According to r2SCAN meta-GGA, LiEuTeH (No. 129) has a stiffness matrix element C44 of 34.11 GPa, an ω_max(Γ) of the simulation cell of 872.8 cm^-1, a largest on-site spin moment of 6.795 μ_B, a Poisson's ratio νH in the Hill approximation of 0.210, a longitudinal wave velocity of the polycrystalline aggregate of 3.500 km s⁻¹ and a polycrystalline shear wave velocity of 2.120 km s⁻¹.

At the MEAM (force field) level, FeCr4 (No. 87) shows a stiffness matrix element C44 of 107.5 GPa, a Poisson's ratio νH in the Hill approximation of 0.272, a longitudinal wave velocity of the polycrystalline aggregate of 6.662 km s⁻¹, a polycrystalline shear wave velocity of 3.728 km s⁻¹ and a θD from elastic constants of 541.2 K.

According to MACE-MPA-0 (machine-learned potential), Ta2HfCN2 (No. 107) has a stiffness matrix element C44 of 110.9 GPa, a Poisson's ratio νH in the Hill approximation of 0.310, a longitudinal wave velocity of the polycrystalline aggregate of 5.992 km s⁻¹, a polycrystalline shear wave velocity of 3.144 km s⁻¹ and a θD from elastic constants of 466.8 K.

At the EAM (force field) level, Mo2Ag2CuAl3 (P4mm) shows a stiffness matrix element C44 of 44.17 GPa, an ω_max(Γ) of the simulation cell of 268.3 cm^-1, a Poisson's ratio νH in the Hill approximation of 0.353, a longitudinal wave velocity of the polycrystalline aggregate of 4.447 km s⁻¹, a polycrystalline shear wave velocity of 2.121 km s⁻¹ and a θD from elastic constants of 279.1 K.

At the PET-OMat-S (machine-learned potential) level, MoW3NbC5 (No. 156) shows a stiffness matrix element C44 of 205.8 GPa, a Poisson's ratio νH in the Hill approximation of 0.231, a longitudinal wave velocity of the polycrystalline aggregate of 7.248 km s⁻¹, a polycrystalline shear wave velocity of 4.289 km s⁻¹ and a θD from elastic constants of 640.8 K.